With spin-polarised G0W0 from HSE06 (with r²SCAN+U's spin-orbit coupling added), we obtain for NiN2O2F4 (C2/m, #12) (start: HSE06) a HSE06+G0W0 band gap with spin-orbit coupling of 3.71 eV, a CBM spin splitting (G0W0+SOC, HSE06 starting point) of 0.00 eV and an offset of the lowest unoccupied d level above the conduction band edge from HSE06-based G₀W₀ including spin-orbit coupling of 4.11 eV.